potassium manganese scandium telluride (KMnScTe₃) (space group Cmcm) | r2SCAN meta-GGA | average on-site plus induced spin moment μ_s per Mn 4.85 Bohr magnetons
V₄Cr₃Ga intermetallic (space group P4/mmm) | r2SCAN meta-GGA | average on-site plus induced spin moment μ_s per V 1.02 Bohr magnetons